First-principles data

Compound & Space group & Method & Result \\
\hline
B2 Co5 Ti2 Zn1 & #127 & r²SCAN & first-neighbor distance r(Co–B) 2.03 Å; first-neighbor distance r(Ti–B) 2.42 Å; first-neighbor distance r(Co–Zn) 2.44 Å \\
As2 La1 Ni3 & #12 & r²SCAN & first-neighbor distance r(Ni–As) 2.29 Å; first-neighbor distance r(La–As) 3.08 Å \\
Co1 Ir1 Mg1 Ta1 & #216 & r²SCAN & first-neighbor distance r(Mg–Co) 2.68 Å; first-neighbor distance r(Mg–Ir) 2.68 Å; first-neighbor distance r(Ta–Co) 2.68 Å \\
La1 Li1 Sr2 Te4 & #10 & r²SCAN+rVV10 & first-neighbor distance r(Li–Te) 3.14 Å; first-neighbor distance r(La–Te) 3.18 Å; first-neighbor distance r(Sr–Te) 3.28 Å \\
Ge1 Si1 Ta4 & #124 & r²SCAN & shortest Ge–Ge distance 2.56 Å; shortest Si–Si distance 2.56 Å; first-neighbor distance r(Ta–Si) 2.61 Å \\
Ga1 Mg5 Pt6 & #71 & r²SCAN & first-neighbor distance r(Pt–Ga) 2.67 Å; first-neighbor distance r(Mg–Pt) 2.70 Å \\
Fe1 Hf2 Rh1 & #123 & r²SCAN & first-neighbor distance r(Hf–Fe) 2.74 Å; first-neighbor distance r(Hf–Rh) 2.81 Å \\
Rh3 Sn4 & #12 & r²SCAN & first-neighbor distance r(Rh–Sn) 2.65 Å \\